XeF2(211) (I4/mmm) on SiO2(01-11) (P3221), fit 2
functional: r2SCAN+rVV10 with HSE06 band edges
VBO (XeF2 − SiO2): 1.00 eV
CBO (XeF2 − SiO2): -2.98 eV

InN(10-10) (P63mc) on ThO2(111) (Fm-3m)
functional: r2SCAN+rVV10 with HSE06 band edges
VBO (InN − ThO2): 1.78 eV
CBO (InN − ThO2): -3.57 eV

Si(100) (Fd-3m) on RuAl2(001) (Fddd)
functional: r2SCAN+rVV10 with HSE06 band edges
VBO (Si − RuAl2): -0.74 eV
CBO (Si − RuAl2): -0.21 eV

InP(110) (F-43m) on Ge3N4(10-10) (P31c)
functional: r2SCAN+rVV10 with HSE06 band edges
VBO (InP − Ge3N4): 1.33 eV
CBO (InP − Ge3N4): -1.11 eV

SrF2(111) (Fm-3m) on YPO4(100) (I41/amd)
functional: r2SCAN+rVV10 with HSE06 band edges
VBO (SrF2 − YPO4): -0.731 eV
CBO (SrF2 − YPO4): 0.469 eV

MoS2(0001) (R3m) on La2Pd2O5(110) (P42/m)
functional: r2SCAN+rVV10 with HSE06 band edges
VBO (MoS2 − La2Pd2O5): 0.24 eV
CBO (MoS2 − La2Pd2O5): -1.21 eV

F-43m GaSb(100) on P4/nmm BiOF(001)
functional: r2SCAN+rVV10 with HSE06 band edges
VBO (GaSb − BiOF): 4.15 eV

F-43m LiZnP(110) on Pnma YScO3(001)
functional: r2SCAN+rVV10 with HSE06 band edges
VBO (LiZnP − YScO3): 2.58 eV
CBO (LiZnP − YScO3): -1.87 eV

TlBiS2(01-12) (R-3m) on WSe2(0001) (P63/mmc)
functional: r2SCAN+rVV10 with HSE06 band edges
VBO (TlBiS2 − WSe2): -0.157 eV
CBO (TlBiS2 − WSe2): -1.18 eV

BeO(0001)A (P63mc) on La2Pd2O5(110) (P42/m)
functional: r2SCAN+rVV10 with HSE06 band edges
VBO (BeO − La2Pd2O5): -3.16 eV
CBO (BeO − La2Pd2O5): 3.58 eV

BeS(110) (F-43m) on AlF3(10-14) (R-3c)
functional: r2SCAN+rVV10 with HSE06 band edges
VBO (BeS − AlF3): 5.05 eV
CBO (BeS − AlF3): -1.62 eV

I-42d MgSiAs2(110) on I-42d AgGaS2(110)
functional: r2SCAN+rVV10
remark: not checked against measurements
VBO (MgSiAs2 − AgGaS2): 0.55 eV
CBO (MgSiAs2 − AgGaS2): 0.41 eV

RbCl(110) (Fm-3m) on Al2O3(01-12) (R-3c)
functional: r2SCAN+rVV10 with HSE06 band edges
VBO (RbCl − Al2O3): -0.0754 eV
CBO (RbCl − Al2O3): -1.98 eV

K2Se(111) (Fm-3m) on CaMg2N2(0001) (P-3m1)
functional: r2SCAN+rVV10 with HSE06 band edges
VBO (K2Se − CaMg2N2): -1.23 eV
CBO (K2Se − CaMg2N2): -1.58 eV

La2Hf2O7(110) (Fd-3m) on TiO2(100) (P42/mnm)
functional: r2SCAN+rVV10 with HSE06 band edges
VBO (La2Hf2O7 − TiO2): -0.0785 eV
CBO (La2Hf2O7 − TiO2): 2.45 eV

Si(110) (Fd-3m) on TlBiS2(01-12) (R-3m), fit 2
functional: r2SCAN+rVV10 with HSE06 band edges
VBO (Si − TlBiS2): 0.173 eV
CBO (Si − TlBiS2): 0.892 eV

ScPtSb(100) (F-43m) on BaTiO3(100) (Amm2)
functional: r2SCAN+rVV10 with HSE06 band edges
VBO (ScPtSb − BaTiO3): 3.75 eV
CBO (ScPtSb − BaTiO3): 1.01 eV

R-3m KPrS2(0001) on C2/c YNbO4(22-1)
functional: r2SCAN+rVV10 with HSE06 band edges
remark: 4f levels left out
VBO (KPrS2 − YNbO4): 4.34 eV
CBO (KPrS2 − YNbO4): 2.23 eV

SnF3(111) (Fm-3m) on WS2(0001) (P63/mmc)
functional: r2SCAN+rVV10 with HSE06 band edges
VBO (SnF3 − WS2): -1.91 eV
CBO (SnF3 − WS2): 0.555 eV

R-3c TeO3(0001) on P63/mmc MoTe2(0001)
functional: r2SCAN+rVV10 with HSE06 band edges
VBO (TeO3 − MoTe2): -2.87 eV
CBO (TeO3 − MoTe2): -0.93 eV

I4/mmm Ca4P2O(001) on F-43m CdSe(110)
functional: r2SCAN+rVV10 with HSE06 band edges
VBO (Ca4P2O − CdSe): 0.67 eV
CBO (Ca4P2O − CdSe): 1.31 eV

Pnma GeS(100) on Fmmm Cs2P3(111)
functional: r2SCAN+rVV10 with HSE06 band edges
VBO (GeS − Cs2P3): -0.881 eV
CBO (GeS − Cs2P3): -0.581 eV

HfO2(010) (Pbca) on BN(100) (F-43m)
functional: r2SCAN+rVV10 with HSE06 band edges
VBO (HfO2 − BN): -1.85 eV
CBO (HfO2 − BN): -1.63 eV

YScO3(110) (Pnma) on BiVO4(010) (Pbcn)
functional: r2SCAN+rVV10 with HSE06 band edges
VBO (YScO3 − BiVO4): 0.194 eV
CBO (YScO3 − BiVO4): 2.95 eV

BiOF(001) (P4/nmm) on MgO(100) (Fm-3m)
functional: r2SCAN+rVV10 with HSE06 band edges
VBO (BiOF − MgO): -1.07 eV

K3OI(110) (Pm-3m) on BaSnO3(110) (Pm-3m)
functional: r2SCAN+rVV10 with HSE06 band edges
VBO (K3OI − BaSnO3): 2.53 eV
CBO (K3OI − BaSnO3): 2.30 eV

V2MoO8(010) (Cmm2) on La2O2S(0001) (P-3m1)
functional: r2SCAN+rVV10 with HSE06 band edges
VBO (V2MoO8 − La2O2S): -0.85 eV
CBO (V2MoO8 − La2O2S): -2.99 eV

P-3m1 ZrSe2(0001) on P-3m1 ZrS2(0001)
functional: r2SCAN+rVV10 with HSE06 band edges
VBO (ZrSe2 − ZrS2): 1.08 eV
CBO (ZrSe2 − ZrS2): 0.260 eV

I4mm BaSrTi2O6(100) [perovskite (110)] on Pm-3m Ca3PN(110)
functional: r2SCAN+rVV10 with HSE06 band edges
VBO (BaSrTi2O6 − Ca3PN): -3.45 eV
CBO (BaSrTi2O6 − Ca3PN): -1.76 eV

SrTiO3(100) (Pm-3m) on Ba3TiS5(001) (I4/mcm)
functional: r2SCAN+rVV10 with HSE06 band edges
VBO (SrTiO3 − Ba3TiS5): -2.70 eV
CBO (SrTiO3 − Ba3TiS5): -1.56 eV

K2HgO2(001) (I4/mmm) on Si(100) (Fd-3m)
functional: r2SCAN+rVV10 with HSE06 band edges
VBO (K2HgO2 − Si): 0.08 eV
CBO (K2HgO2 − Si): 2.25 eV

P-4m2 Si3Ge(112) [diamond structure (110)] on Pbcn CaNb2O6(010)
functional: r2SCAN+rVV10 with HSE06 band edges
VBO (Si3Ge − CaNb2O6): 4.63 eV
CBO (Si3Ge − CaNb2O6): 0.17 eV